DFT results

crystal & symmetry & theory & result \\
\hline
RbK2Cu2F7 & I4/mmm, #139 & HSE06 & sizes of the largest moments within atomic spheres (Cu) 0.84 μB \\
MnAl2TeO8 & Cmmm, #65 & r2SCAN+U & Curie Weiss temperature -21 K \\